Task: estimate the HSE06+D3 result for Ag₂GeSe₂S [Cmc2₁, no. 36].
Answer: formation energy -0.23 eV per atom

Task: estimate the DFT-r2SCAN result for Cu3RuS4 [I-42m].
Answer: formation energy -0.34 eV per atom

Task: estimate the vdW-DF-cx result for CuCd(SeO3)2 [P21/c].
Answer: formation energy -0.88 eV per atom

Task: estimate the r2SCAN+rVV10 result for HfGeF₈ [C2/c, no. 15].
Answer: formation energy -3.30 eV per atom

Task: estimate the DFT-r2SCAN result for ZnZr₂Ag₂ [I4/mmm, no. 139].
Answer: formation energy -0.12 eV per atom

Task: estimate the r2SCAN+rVV10 result for Pd₃Ru₂Sb₅ [C2/m, no. 12].
Answer: formation energy -0.31 eV per atom

Task: estimate the DFT-r2SCAN result for YRhMoO6 [Pna21].
Answer: formation energy -2.32 eV per atom

Task: estimate the DFT-r2SCAN result for PdGeTe [P2₁3, no. 198].
Answer: formation energy -0.29 eV per atom

Q: What does DFT-r2SCAN give for Al₂Ga₂Sb₃P [Pm, no. 6] (remark: doubtful: it includes the strain energy of another functional's geometry)?
A: The formation energy is -0.31 eV per atom.

Q: What does DFT-r2SCAN give for SnPtTb [Pnma, no. 62]?
A: The formation energy is -1.18 eV per atom.

Q: What does r2SCAN+rVV10 give for NbKN₂ [C2/c, no. 15]?
A: The formation energy is -0.93 eV per atom.

Task: estimate the LAK result for YPdRhGe2 [I-4m2].
Answer: formation energy -0.78 eV per atom